Calculated properties

Al2InBiS6 (C2/c, #15); r2SCAN+SOC; S (undoped, τ ∝ 1/DOS, 900 K) -138 uV/K
Sn2Zn2SbP3 (C2, #5); HSE06+SOC; S (undoped, τ ∝ 1/DOS, 600 K) -776 uV/K; S (undoped, τ ∝ 1/DOS, 900 K) -508 uV/K